Formula	Space group	Method	Result
Mo3Cd	Pm-3n, #223	DFT-PBEsol	cell volume (Z = 2) 127.5 Å³
YbWO4	I41/amd, #141	DFT-PBE	cell volume 366.5 Å³; number of formula units Z 4
zinc-blende cadmium(II) selenide	F-43m, #216	PET-OMat-S (machine-learned potential)	cell volume (8 atoms) 239.2 Å³
Pb6SiO8	P63mc, #186	DFT-PBEsol	cell volume (30 atoms) 589.7 Å³; volume per atom 19.66 Å³
LaPd3Ge2	P63/mmc	DFT-r2SCAN	cell volume (Z = 2) 224.9 Å³
TiNbSe4	P2/m	r2SCAN+D4	cell volume (Z = 1) 134.0 Å³
Sc5GaN6	C2/m, #12	DFT-PBEsol	cell volume 262.4 Å³; number of formula units Z 2
HgMnO3	P-1, #2	r2SCAN+U	cell volume (10 atoms) 119.8 Å³; volume per atom 11.98 Å³